When MgZn$_{2}$Se$_{3}$ [I-4m2, no. 119] is calculated with r²SCAN, the net magnetic moment is 0.00 μB per formula unit.

When zinc-blende cadmium(II) telluride is calculated with HSE, the magnetic moment per formula unit is 0.00 μB.